## CaSnSeS [Pmm2, orthorhombic], mobile electrons
r2SCAN with spin–orbit coupling results
remark: The undoped crystal's own electrons and holes change the coefficient by 10 μV/K or more up to 10¹⁸ per cm³ at 300 K, up to 10¹⁹ at 600 K and up to 10¹⁹ at 900 K, and the second set's often at heavier doping and lower temperature too. Those values, of which some even have their sign reversed, hang on the gap, and on giving electrons and holes the same relaxation time. r2SCAN usually makes a gap too narrow. HSE06 gives these bands a gap of 0.13 eV
thermoelectric power at 600 K and a carrier density of 1e+18 cm⁻³: 10 uV/K
thermoelectric power at 600 K and a carrier density of 1e+19 cm⁻³: -134 uV/K
thermoelectric power at 600 K and a carrier density of 1e+20 cm⁻³: -105 uV/K

## La3WN5 [I4/mcm, tetragonal], mobile electrons
r2SCAN with spin–orbit coupling results
remark: The undoped crystal's own electrons and holes change the coefficient by 10 μV/K or more up to 10¹⁹ per cm³ at 900 K, and the second set's often at heavier doping and lower temperature too. Those values hang on the gap, and on giving electrons and holes the same relaxation time. r2SCAN usually makes a gap too narrow. HSE06 gives these bands a gap of 1.57 eV
thermoelectric power at 600 K and a carrier density of 1e+18 cm⁻³: -731 uV/K
thermoelectric power at 600 K and a carrier density of 1e+19 cm⁻³: -534 uV/K
thermoelectric power at 600 K and a carrier density of 1e+20 cm⁻³: -337 uV/K
thermoelectric power at 600 K and a carrier density of 1e+21 cm⁻³: -146 uV/K

## BiTeSe3 [P21/m, monoclinic], holes
HSE06 with spin–orbit coupling results
thermoelectric power at 600 K and a carrier density of 1e+18 cm⁻³: -1 uV/K
thermoelectric power at 600 K and a carrier density of 1e+19 cm⁻³: -1 uV/K
thermoelectric power at 600 K and a carrier density of 1e+20 cm⁻³: 0 uV/K
thermoelectric power at 600 K and a carrier density of 1e+21 cm⁻³: 1 uV/K

## cubic Rb2SnI6, mobile electrons
r2SCAN with spin–orbit coupling results
remark: The undoped crystal's own electrons and holes change the coefficient by 10 μV/K or more up to 10¹⁸ per cm³ at 300 K, up to 10¹⁹ at 600 K and up to 10¹⁹ at 900 K, and the second set's often at heavier doping and lower temperature too. Those values hang on the gap, and on giving electrons and holes the same relaxation time. r2SCAN usually makes a gap too narrow. HSE06 gives these bands a gap of 0.56 eV
thermoelectric power at 600 K and a carrier density of 1e+18 cm⁻³: -91 uV/K
thermoelectric power at 600 K and a carrier density of 1e+19 cm⁻³: -138 uV/K
thermoelectric power at 600 K and a carrier density of 1e+20 cm⁻³: -82 uV/K

## Zr2NiP2 [P63/mmc, hexagonal], mobile electrons
HSE06 with spin–orbit coupling results
thermoelectric power at 600 K and a carrier density of 1e+18 cm⁻³: -16 uV/K
thermoelectric power at 600 K and a carrier density of 1e+19 cm⁻³: -16 uV/K
thermoelectric power at 600 K and a carrier density of 1e+20 cm⁻³: -18 uV/K
thermoelectric power at 600 K and a carrier density of 1e+21 cm⁻³: -30 uV/K

## ordered Mg0.75Zn0.25S [P-43m, cubic], holes
r2SCAN with spin–orbit coupling results
thermoelectric power at 600 K and a carrier density of 1e+18 cm⁻³: 769 uV/K
thermoelectric power at 600 K and a carrier density of 1e+19 cm⁻³: 570 uV/K
thermoelectric power at 600 K and a carrier density of 1e+20 cm⁻³: 374 uV/K
thermoelectric power at 600 K and a carrier density of 1e+21 cm⁻³: 187 uV/K

## SrBiVO5 [P-1], holes
r2SCAN with spin–orbit coupling results
thermoelectric power at 600 K and a carrier density of 1e+18 cm⁻³: 722 uV/K
thermoelectric power at 600 K and a carrier density of 1e+19 cm⁻³: 524 uV/K
thermoelectric power at 600 K and a carrier density of 1e+20 cm⁻³: 327 uV/K
thermoelectric power at 600 K and a carrier density of 1e+21 cm⁻³: 136 uV/K

## Ag2CuAsSe4 [I-4, tetragonal], holes
r2SCAN with spin–orbit coupling results
remark: The undoped crystal's own electrons and holes change the coefficient by 10 μV/K or more up to 10¹⁹ per cm³ at 300 K, up to 10²⁰ at 600 K and up to 10²⁰ at 900 K, and the second set's often at heavier doping and lower temperature too. Those values, of which some even have their sign reversed, hang on the gap, and on giving electrons and holes the same relaxation time. r2SCAN can close a real gap. HSE06 gives these bands a gap of 0.41 eV
thermoelectric power at 600 K and a carrier density of 1e+18 cm⁻³: -20 uV/K
thermoelectric power at 600 K and a carrier density of 1e+19 cm⁻³: 17 uV/K
thermoelectric power at 600 K and a carrier density of 1e+20 cm⁻³: 184 uV/K
thermoelectric power at 600 K and a carrier density of 1e+21 cm⁻³: 108 uV/K

## Hg(NH2)Cl [Pmma, orthorhombic], holes
HSE06 with spin–orbit coupling results
thermoelectric power at 600 K and a carrier density of 1e+18 cm⁻³: 691 uV/K
thermoelectric power at 600 K and a carrier density of 1e+19 cm⁻³: 493 uV/K
thermoelectric power at 600 K and a carrier density of 1e+20 cm⁻³: 298 uV/K
thermoelectric power at 600 K and a carrier density of 1e+21 cm⁻³: 124 uV/K

## Mg6GeO8 [Fm-3m], electrons
HSE06 with spin–orbit coupling results
thermoelectric power at 600 K and a carrier density of 1e+18 cm⁻³: -455 uV/K
thermoelectric power at 600 K and a carrier density of 1e+19 cm⁻³: -261 uV/K
thermoelectric power at 600 K and a carrier density of 1e+20 cm⁻³: -97 uV/K

## C2H4AgN5O5 [Cc, monoclinic], holes
r2SCAN with spin–orbit coupling results
remark: The holes are so heavy that they may hop rather than move in bands, which the calculation assumes
thermoelectric power at 600 K and a carrier density of 1e+18 cm⁻³: 808 uV/K
thermoelectric power at 600 K and a carrier density of 1e+19 cm⁻³: 610 uV/K
thermoelectric power at 600 K and a carrier density of 1e+20 cm⁻³: 411 uV/K
thermoelectric power at 600 K and a carrier density of 1e+21 cm⁻³: 209 uV/K

## Sc2TeS2 [Immm, orthorhombic], mobile electrons
r2SCAN with spin–orbit coupling results
remark: The undoped crystal's own electrons and holes change the coefficient by 10 μV/K or more up to 10¹⁸ per cm³ at 900 K, and the second set's often at heavier doping and lower temperature too. Those values hang on the gap, and on giving electrons and holes the same relaxation time. r2SCAN usually makes a gap too narrow. HSE06 gives these bands a gap of 1.43 eV
thermoelectric power at 600 K and a carrier density of 1e+18 cm⁻³: -612 uV/K
thermoelectric power at 600 K and a carrier density of 1e+19 cm⁻³: -415 uV/K
thermoelectric power at 600 K and a carrier density of 1e+20 cm⁻³: -228 uV/K
thermoelectric power at 600 K and a carrier density of 1e+21 cm⁻³: -95 uV/K

## ZnSb2F8 [C2/m, monoclinic], mobile electrons
r2SCAN with spin–orbit coupling results
thermoelectric power at 600 K and a carrier density of 1e+18 cm⁻³: -712 uV/K
thermoelectric power at 600 K and a carrier density of 1e+19 cm⁻³: -514 uV/K
thermoelectric power at 600 K and a carrier density of 1e+20 cm⁻³: -319 uV/K
thermoelectric power at 600 K and a carrier density of 1e+21 cm⁻³: -144 uV/K

## C10H8CdN2O4S [P-421m, tetragonal], holes
r2SCAN with spin–orbit coupling results
thermoelectric power at 600 K and a carrier density of 1e+18 cm⁻³: 697 uV/K
thermoelectric power at 600 K and a carrier density of 1e+19 cm⁻³: 499 uV/K
thermoelectric power at 600 K and a carrier density of 1e+20 cm⁻³: 301 uV/K
thermoelectric power at 600 K and a carrier density of 1e+21 cm⁻³: 112 uV/K

## Sr3SnSe4 [Pmm2], holes
HSE06 with spin–orbit coupling results
thermoelectric power at 600 K and a carrier density of 1e+18 cm⁻³: 484 uV/K
thermoelectric power at 600 K and a carrier density of 1e+19 cm⁻³: 288 uV/K
thermoelectric power at 600 K and a carrier density of 1e+20 cm⁻³: 119 uV/K

## BaY2O4 [Pnma, orthorhombic], mobile electrons
r2SCAN with spin–orbit coupling results
thermoelectric power at 600 K and a carrier density of 1e+18 cm⁻³: -547 uV/K
thermoelectric power at 600 K and a carrier density of 1e+19 cm⁻³: -350 uV/K
thermoelectric power at 600 K and a carrier density of 1e+20 cm⁻³: -167 uV/K
thermoelectric power at 600 K and a carrier density of 1e+21 cm⁻³: -39 uV/K

## Ca2Bi2O7 [Imma, orthorhombic], mobile electrons
r2SCAN with spin–orbit coupling results
remark: The undoped crystal's own electrons and holes change the coefficient by 10 μV/K or more up to 10¹⁸ per cm³ at 900 K, and the second set's often at heavier doping and lower temperature too. Those values hang on the gap, and on giving electrons and holes the same relaxation time. r2SCAN usually makes a gap too narrow. HSE06 gives these bands a gap of 1.93 eV
thermoelectric power at 600 K and a carrier density of 1e+18 cm⁻³: -430 uV/K
thermoelectric power at 600 K and a carrier density of 1e+19 cm⁻³: -238 uV/K
thermoelectric power at 600 K and a carrier density of 1e+20 cm⁻³: -86 uV/K

## ordered Cs0.5Li0.5F [C2/c, monoclinic], mobile electrons
r2SCAN with spin–orbit coupling results
thermoelectric power at 600 K and a carrier density of 1e+18 cm⁻³: -496 uV/K
thermoelectric power at 600 K and a carrier density of 1e+19 cm⁻³: -300 uV/K
thermoelectric power at 600 K and a carrier density of 1e+20 cm⁻³: -126 uV/K

## SrSi7N10 [Pc, monoclinic], holes
HSE06 with spin–orbit coupling results
thermoelectric power at 600 K and a carrier density of 1e+18 cm⁻³: 722 uV/K
thermoelectric power at 600 K and a carrier density of 1e+19 cm⁻³: 524 uV/K
thermoelectric power at 600 K and a carrier density of 1e+20 cm⁻³: 326 uV/K
thermoelectric power at 600 K and a carrier density of 1e+21 cm⁻³: 138 uV/K

## BaAu2S2 [I41/amd, tetragonal], mobile electrons
HSE06 with spin–orbit coupling results
thermoelectric power at 600 K and a carrier density of 1e+18 cm⁻³: -560 uV/K
thermoelectric power at 600 K and a carrier density of 1e+19 cm⁻³: -363 uV/K
thermoelectric power at 600 K and a carrier density of 1e+20 cm⁻³: -178 uV/K
thermoelectric power at 600 K and a carrier density of 1e+21 cm⁻³: -59 uV/K

## Nb2PdS6 [C2/m, monoclinic], holes
r2SCAN with spin–orbit coupling results
remark: The undoped crystal's own electrons and holes change the coefficient by 10 μV/K or more up to 10²⁰ per cm³ at 300 K, up to 10²⁰ at 600 K and up to 10²¹ at 900 K, and the second set's often at heavier doping and lower temperature too. Those values, of which some even have their sign reversed, hang on the overlap, and on giving electrons and holes the same relaxation time. r2SCAN can close a real gap. HSE06 gives these bands a gap of 0.01 eV
thermoelectric power at 600 K and a carrier density of 1e+18 cm⁻³: -21 uV/K
thermoelectric power at 600 K and a carrier density of 1e+19 cm⁻³: -21 uV/K
thermoelectric power at 600 K and a carrier density of 1e+20 cm⁻³: -19 uV/K
thermoelectric power at 600 K and a carrier density of 1e+21 cm⁻³: 11 uV/K

## Ca2Hf7O16 [R-3, rhombohedral], mobile electrons
r2SCAN with spin–orbit coupling results
thermoelectric power at 600 K and a carrier density of 1e+18 cm⁻³: -763 uV/K
thermoelectric power at 600 K and a carrier density of 1e+19 cm⁻³: -565 uV/K
thermoelectric power at 600 K and a carrier density of 1e+20 cm⁻³: -366 uV/K
thermoelectric power at 600 K and a carrier density of 1e+21 cm⁻³: -162 uV/K

## P2TeO6F2 [P-3, trigonal], holes
HSE06 with spin–orbit coupling results
thermoelectric power at 600 K and a carrier density of 1e+18 cm⁻³: 729 uV/K
thermoelectric power at 600 K and a carrier density of 1e+19 cm⁻³: 531 uV/K
thermoelectric power at 600 K and a carrier density of 1e+20 cm⁻³: 334 uV/K
thermoelectric power at 600 K and a carrier density of 1e+21 cm⁻³: 151 uV/K

## Sn3O4 [Pbam, orthorhombic], holes
HSE06 with spin–orbit coupling results
thermoelectric power at 600 K and a carrier density of 1e+18 cm⁻³: 629 uV/K
thermoelectric power at 600 K and a carrier density of 1e+19 cm⁻³: 431 uV/K
thermoelectric power at 600 K and a carrier density of 1e+20 cm⁻³: 239 uV/K
thermoelectric power at 600 K and a carrier density of 1e+21 cm⁻³: 79 uV/K

## KHSeO3 [P-1, triclinic], holes
r2SCAN with spin–orbit coupling results
thermoelectric power at 600 K and a carrier density of 1e+18 cm⁻³: 771 uV/K
thermoelectric power at 600 K and a carrier density of 1e+19 cm⁻³: 572 uV/K
thermoelectric power at 600 K and a carrier density of 1e+20 cm⁻³: 374 uV/K
thermoelectric power at 600 K and a carrier density of 1e+21 cm⁻³: 174 uV/K

## BeSiP2 [I-42d, tetragonal], holes
HSE06 with spin–orbit coupling results
thermoelectric power at 600 K and a carrier density of 1e+18 cm⁻³: 638 uV/K
thermoelectric power at 600 K and a carrier density of 1e+19 cm⁻³: 441 uV/K
thermoelectric power at 600 K and a carrier density of 1e+20 cm⁻³: 249 uV/K
thermoelectric power at 600 K and a carrier density of 1e+21 cm⁻³: 88 uV/K

## Sr5Ge3 [I4/mcm], electrons
HSE06 with spin–orbit coupling results
thermoelectric power at 600 K and a carrier density of 1e+18 cm⁻³: 11 uV/K
thermoelectric power at 600 K and a carrier density of 1e+19 cm⁻³: 8 uV/K
thermoelectric power at 600 K and a carrier density of 1e+20 cm⁻³: -21 uV/K
thermoelectric power at 600 K and a carrier density of 1e+21 cm⁻³: -48 uV/K

## bowieite (Rh2S3), mobile electrons
r2SCAN with spin–orbit coupling results
remark: The undoped crystal's own electrons and holes change the coefficient by 10 μV/K or more up to 10¹⁹ per cm³ at 600 K and up to 10²⁰ at 900 K, and the second set's often at heavier doping and lower temperature too. Those values, of which some even have their sign reversed, hang on the gap, and on giving electrons and holes the same relaxation time. r2SCAN usually makes a gap too narrow
thermoelectric power at 600 K and a carrier density of 1e+18 cm⁻³: -77 uV/K
thermoelectric power at 600 K and a carrier density of 1e+19 cm⁻³: -469 uV/K
thermoelectric power at 600 K and a carrier density of 1e+20 cm⁻³: -333 uV/K
thermoelectric power at 600 K and a carrier density of 1e+21 cm⁻³: -175 uV/K

## CaRu2As2 [I4/mmm, tetragonal], holes
r2SCAN with spin–orbit coupling results
remark: The undoped crystal's own electrons and holes change the coefficient by 10 μV/K or more up to 10²¹ per cm³ at 300 K, up to 10²¹ at 600 K and up to 10²¹ at 900 K, and the second set's often at heavier doping and lower temperature too. Those values, of which some even have their sign reversed, hang on the overlap, and on giving electrons and holes the same relaxation time. r2SCAN can close a real gap. HSE06 gives these bands no gap
thermoelectric power at 600 K and a carrier density of 1e+18 cm⁻³: -3 uV/K
thermoelectric power at 600 K and a carrier density of 1e+19 cm⁻³: -3 uV/K
thermoelectric power at 600 K and a carrier density of 1e+20 cm⁻³: -3 uV/K
thermoelectric power at 600 K and a carrier density of 1e+21 cm⁻³: -3 uV/K

## HgMoO4 [C2/c, monoclinic], mobile electrons
HSE06 with spin–orbit coupling results
thermoelectric power at 600 K and a carrier density of 1e+18 cm⁻³: -718 uV/K
thermoelectric power at 600 K and a carrier density of 1e+19 cm⁻³: -520 uV/K
thermoelectric power at 600 K and a carrier density of 1e+20 cm⁻³: -326 uV/K
thermoelectric power at 600 K and a carrier density of 1e+21 cm⁻³: -154 uV/K

## ZnInGaSe3S [P1, triclinic], holes
r2SCAN with spin–orbit coupling results
thermoelectric power at 600 K and a carrier density of 1e+18 cm⁻³: 662 uV/K
thermoelectric power at 600 K and a carrier density of 1e+19 cm⁻³: 465 uV/K
thermoelectric power at 600 K and a carrier density of 1e+20 cm⁻³: 280 uV/K
thermoelectric power at 600 K and a carrier density of 1e+21 cm⁻³: 127 uV/K

## HfCoP [Pnma, orthorhombic], holes
r2SCAN with spin–orbit coupling results
remark: The undoped crystal's own electrons and holes change the coefficient by 10 μV/K or more up to 10²¹ per cm³ at 300 K, up to 10²¹ at 600 K and up to 10²¹ at 900 K, and the second set's often at heavier doping and lower temperature too. Those values, of which some even have their sign reversed, hang on the overlap, and on giving electrons and holes the same relaxation time. r2SCAN can close a real gap. HSE06 gives these bands no gap
thermoelectric power at 600 K and a carrier density of 1e+18 cm⁻³: -34 uV/K
thermoelectric power at 600 K and a carrier density of 1e+19 cm⁻³: -33 uV/K
thermoelectric power at 600 K and a carrier density of 1e+20 cm⁻³: -25 uV/K
thermoelectric power at 600 K and a carrier density of 1e+21 cm⁻³: 44 uV/K